DFT results

We ran DFT (r2SCAN) on Mn3Y2Ge4 (space group Cmce) and found that its E above hull is 44 meV per atom, its cohesive energy Ec is 4.28 eV/atom, its density of states at the Fermi level is 0.37 per eV per atom, its bare linear specific-heat coefficient γb is 7.92 mJ/(mol K²) and its crystallographic density Dx is 6.36 g cm⁻³.
When Zr2BN (space group Cmcm) is calculated with DFT (r2SCAN), the E above hull is 45 meV per atom, the cohesive energy Ec is 6.96 eV/atom, the density of states at the Fermi level is 0.30 per eV per atom, the bare linear specific-heat coefficient γb is 2.88 mJ/(mol K²) and the crystallographic density Dx is 6.68 g cm⁻³.
We ran DFT (r2SCAN) on Au5Ag5Pt2 (space group C2/m) and found that its E above hull is 21 meV per atom, its cohesive energy Ec is 3.62 eV/atom, its density of states at the Fermi level is 0.25 per eV per atom, its bare linear specific-heat coefficient γb is 7.0 mJ/(mol K²), its crystallographic density Dx is 15.62 g cm⁻³ and its formation enthalpy with spin-orbit coupling is -0.042 eV/atom.
We ran DFT (r2SCAN) on Pd5Hf4Ca (space group P4/mmm) and found that its E above hull is 53 meV per atom, its cohesive energy Ec is 5.44 eV/atom, its density of states at the Fermi level is 0.78 per eV per atom, its bare linear specific-heat coefficient γb is 18.4 mJ/(mol K²), its crystallographic density Dx is 11.22 g cm⁻³ and its formation enthalpy with spin-orbit coupling is -0.642 eV/atom.